| Formula | Symmetry | Case | Functional | Remark | Result |
|---|---|---|---|---|---|
| LaLuO3 | Pmn21 | - | MACE-MPA-0+D3(BJ) (machine-learned potential) | - | atomic volume 13.7 Å³ per atom |
| amorphous ZrO₂-HfO₂-La₂O₃ (molar ratio 64.6:32.8:2.6) | - | - | r2SCAN+rVV10 | a learned potential made the glass; this method failed its lab check; its conductivities tend to be low | vibrational thermal conductivity at 100 K in the Allen–Feldman model 0.450 W/m·K; vibrational thermal conductivity at 150 K in the Allen–Feldman model 0.634 W/m·K; vibrational thermal conductivity at 200 K in the Allen–Feldman model 0.768 W/m·K; vibrational thermal conductivity at 250 K in the Allen–Feldman model 0.863 W/m·K; vibrational thermal conductivity at 400 K in the Allen–Feldman model 1.01 W/m·K; vibrational thermal conductivity at 500 K in the Allen–Feldman model 1.06 W/m·K |
| As1 O5 Ta1 | P4/nmm | same cell size and shape as TaPO₅ | HSE | - | calculated minimum direct energy gap 6.395 eV |
| K1 S2 Y1 | R3̄m | - | HSE | - | high-frequency dielectric constant 4.31; n 2.08; birefringence 0.220; sub-bandgap reflectance 0.122; electronic polarizability αe 12.8 Å³ per formula unit |
| Ag1 Cl6 Cs1 Os1 | C2 | - | r2SCAN+rVV10 | - | E_above_hull 81 meV/atom; atomization energy per atom 3.31 eV atom⁻¹; ρ 3.77 g/cm³; spin-orbit-corrected formation energy per atom -1.045 eV atom⁻¹ |
| Ag3 Pt5 | R3̄m | - | GGA-PBEsol | - | bulk resistivity at room temperature 7.1 μΩ-cm |
| Ca1 In1 Mg1 | P4/nmm | pressurized to 2 GPa | PET-OMat-S (machine-learned potential) | - | atomic volume 26.8 Å³ per atom |
| Ca3 N2 | P3̄m1 | (0001) slab | r²SCAN | - | surface formation energy 0.36 J/m² |
| Ag1 La5 Pb3 | P6₃/mcm | - | r²SCAN | - | electric field gradient Vzz at Ag -0.97 ×10²¹ V/m²; asymmetry parameter of the electric field gradient at Ag 0.00; electric field gradient Vzz at Pb 11.9 ×10²¹ V/m²; asymmetry parameter of the electric field gradient at Pb 0.67 |
| Fe3 Pd3 Pt2 | Cmmm | - | r²SCAN | - | D(EF) 0.53 per eV per atom |
| Cl9 Cs3 Lu2 | R3̄c | - | r2SCAN+rVV10 | - | E_above_hull 0.0 meV/atom; atomization energy per atom 4.27 eV atom⁻¹; ρ 4.16 g/cm³ |
| In1 Nb2 Pd1 | Pmma | - | r²SCAN | - | stiffness coefficient c11 238 GPa; stiffness coefficient c12 143 GPa; stiffness coefficient c13 91.4 GPa; stiffness coefficient c22 210 GPa; stiffness coefficient c23 115 GPa; stiffness coefficient c33 235 GPa |